Calculated properties

At the r2SCAN meta-GGA level, LiNbOsGe (lithium niobium osmium germanide) (space group F-43m) shows an energy above hull of 0.0 meV/atom, a cohesive energy of 5.43 eV/atom, a density of 10.53 g/cm³ and a formation energy with spin-orbit coupling of -0.415 eV/atom.
At the r²SCAN+U level, BaTaV2O8 (barium tantalum vanadium oxide) (space group P1) shows an energy above hull of 70 meV/atom, a density of 4.65 g/cm³ and a formation energy with spin-orbit coupling of -2.849 eV/atom.
At the r²SCAN+rVV10 level, H2 I1 Sm1 (space group R-3m) (remark: 4f levels left out) shows an energy above hull of 0.0 meV/atom, a density of 6.21 g/cm³ and a formation energy with spin-orbit coupling of -1.071 eV/atom.
According to r²SCAN+rVV10, K2TlAs (potassium thallium arsenide) (space group P2_1/m) has an energy above hull of 0.0 meV/atom, a cohesive energy of 2.25 eV/atom, a density of 4.29 g/cm³ and a formation energy with spin-orbit coupling of -0.448 eV/atom.
At the r2SCAN meta-GGA level, Am1 K1 O4 P1 (space group Pnma) shows an energy above hull of 31 meV/atom, a cohesive energy of 5.29 eV/atom, a density of 6.28 g/cm³ and a formation energy with spin-orbit coupling of -2.701 eV/atom.
At the r2SCAN meta-GGA level, Ca3Ag2F8 (space group P2/m) shows an energy above hull of 106 meV/atom, a cohesive energy of 4.65 eV/atom and a density of 3.44 g/cm³.
At the r²SCAN+rVV10 level, NaSrI3 (sodium strontium iodide) (space group P-6) shows an energy above hull of 104 meV/atom, a cohesive energy of 3.14 eV/atom, a density of 3.82 g/cm³ and a formation energy with spin-orbit coupling of -1.635 eV/atom.
At the r²SCAN+rVV10 level, Ca7LaN3 (calcium lanthanum nitride) (space group P3m1) shows an energy above hull of 41 meV/atom, a cohesive energy of 3.86 eV/atom and a density of 2.62 g/cm³.